DFT results

formula  symmetry  theory  result
In3Ga4AlSe12S8  P1  at 0 K, r2SCAN+rVV10  largest clamped Pockels coefficient r 26.24 pm/V; largest clamped n³r 726.7 pm/V; clamped n³r over the permittivity along the field in the best direction 37.19 pm/V
orthorhombic LaGaOSe2  Pca2_1  at 0 K, r2SCAN  largest clamped Pockels coefficient r 1.57 pm/V; largest clamped n³r over the permittivity along the field 1.49 pm/V; clamped n³r in the best direction 25.0 pm/V